Calculated properties

| Crystal | Symmetry | Case | Method | Result |
|---|---|---|---|---|
| Al1 B1 N2 | Cm | at 1.5 GPa | HSE06+BSE | binding energy of the lowest direct exciton 0.401 eV; energy of the lowest bright exciton 4.424 eV; refractive index at 589 nm with excitons 2.326 |
| LiTcO4·3H2O | P63mc | - | r2SCAN+rVV10 and r2SCAN | strongest Raman line 3611 cm-1; strongest Raman line percent of area 19; strongest Raman line efficiency 160 ×10⁻⁹ per cm per sr; total Raman efficiency 840 ×10⁻⁹ per cm per sr; mean electronic permittivity 2.76 |
| galenobismutite (PbBi2S4) | - | - | r2SCAN+rVV10 | electron mass (along b) 0.21 m_e; electron mass (along c) 0.27 m_e; electron mass (along a) 0.41 m_e |
| Al1 Fr2 Ga1 Se4 | C2 | - | r2SCAN+rVV10 | theoretical least direct gap 2.95 eV; theoretical band gap with spin-orbit coupling 2.93 eV; theoretical least direct gap with spin-orbit coupling 2.95 eV |